{"compound": "Mn3Co4As", "space_group": "I4/mmm", "method": "r2SCAN", "bulk modulus [GPa]": 204}